{"formula": "tetragonal Heusler SnFeRh2", "xc": "r²SCAN", "mean imaginary dielectric constant ε₂ due to interband transitions at wavelengths of 800 to 2500 nm": 17}
{"formula": "CdSe", "sg": "I4/m", "xc": "r²SCAN+rVV10 shifted to the HSE06 gap", "refractive index in the long-wavelength limit": 2.31, "ε_inf": 5.34, "index of refraction at 589 nm": 2.63, "double refraction at long wavelengths": 0.002, "optical anisotropy Δn (589 nm)": 0.156, "photon energy at which the direct absorption coefficient reaches 1 μm⁻¹ [eV]": 1.79, "experimental value": "CdSe (P63mc): electronic permittivity 6.2, size of the birefringence 0.019 (single crystal, positive (ne > no)); CdSe (phase not stated): refractive index 2.55 (below the gap)"}
{"formula": "NpO2F2", "sg": "R-3m", "xc": "r²SCAN+rVV10", "C11 [GPa]": 166, "C12 [GPa]": 124, "C13 [GPa]": 8.0, "C33 [GPa]": 17.9, "C44 [GPa]": 14.8, "C14 [GPa]": 5.0}
{"formula": "BiGa2Cs2AsO", "sg": "Cm", "xc": "r²SCAN+rVV10", "ΔH_mix relative to Cs2Ga2As2O (C2/m) and Cs2Ga2Bi2O (C2/m) [meV/atom]": 31.39}